Q: What does r2SCAN give for rhombohedral WY6O12 in R-3?
A: The root mean square displacement (RMSD) of oxygen atoms along a single axis at 0 K is 5.5 pm, the root mean square displacement (RMSD) of oxygen atoms along a single axis at room temperature is 8.0 pm, the root mean square displacement (RMSD) of yttrium atoms along a single axis at 0 K is 3.5 pm, the root mean square displacement (RMSD) of yttrium atoms along a single axis at room temperature is 6.8 pm, the root mean square displacement (RMSD) of tungsten atoms along a single axis at 0 K is 2.7 pm and the root mean square displacement (RMSD) of tungsten atoms along a single axis at room temperature is 5.6 pm.

Task: estimate the r2SCAN result for cubic ZnBa2TeO6 in Fm-3m.
Answer: root mean square displacement (RMSD) of barium atoms along a single axis at 0 K 3.4 pm and root mean square displacement (RMSD) of barium atoms along a single axis at room temperature 7.3 pm